Simulation summary

crystal  space group  system  method  result
orthorhombic SrScCuSSe2  #63  -  DFT (r2SCAN)  m_h* (harmonic average over directions) 0.485 m₀
cubic lanthanum scandium oxide La3ScO  #221  -  r2SCAN+rVV10  average partial charge on lanthanum by Bader partitioning 0.48 e; average partial charge on scandium by Bader partitioning 0.03 e; average partial charge on oxygen by Bader partitioning -1.46 e
monoclinic iron tantalum oxide FeTaO4  #12  -  r2SCAN+U  slope of ln(magnetic moment) vs. ln(volume) 0.08; modulus of hydrostatic compression 187 GPa
orthorhombic intermetallic NbNiPt2  #59  -  DFT (r2SCAN)  intrinsic resistivity at 300 K 19.4 μΩ·cm
Fe2B  Fddd  (111) surface, ending in Fe over 2 Fe  DFT (r2SCAN)  μ_loc (topmost Fe atoms) 2.79 Bohr magnetons
monoclinic intermetallic Ba5Ag2Au  #15  -  DFT (r2SCAN)  total DOS at the Fermi energy calculated with SOC 0.87 per eV per atom
Co3SnGe2  P6/mmm  -  DFT (r2SCAN)  free-carrier plasma frequency 5.1 eV; square root of the mean-square Fermi velocity 0.66 ×10⁶ m/s; DOS at E_F summed over both spin channels 0.32 per eV per atom; electron-phonon coupling parameter λ_ep 0.25; λ_tr 0.21; phonon energy at which the cumulative transport electron-phonon coupling reaches half its total 15 meV
orthorhombic intermetallic Cu3AgAu4  #51  -  DFT (r2SCAN)  unscreened plasma energy of the conduction electrons 7.77 eV; smallest principal Drude plasma energy ħω_p 7.65 eV; −ε′/ε″ (633 nm) 1.2; percentage of solar radiation absorbed by an opaque slab 22 %; visible transmittance T_vis at a film thickness of 10 nm 39 %; hyperbolic bandwidth 0.00 eV
hexagonal cesium lutetium sulfide CsLuS2  #194  -  r2SCAN and r2SCAN+rVV10  ε(0) 11.1
triclinic lithium cobalt oxide Li3CoO3  #2  -  r2SCAN+U  electron effective mass m_n* (density of states) 14 m₀; N_C (300 K) 1.4e+21 cm⁻³; E(next same-spin CB) − E(lowest CB) 0.02 eV; m_h* 6.8 m₀; hole DOS mass m_dh 6.3 m₀; N_v at 300 K 3.9e+20 cm⁻³
TiPdAs  P-62m  -  DFT (r2SCAN)  calculated energy gap 0.00 eV
β-MoGe2  #139  -  DFT (LDA)  N(E) within ~0.4 eV of E_F 0.267 states/eV per atom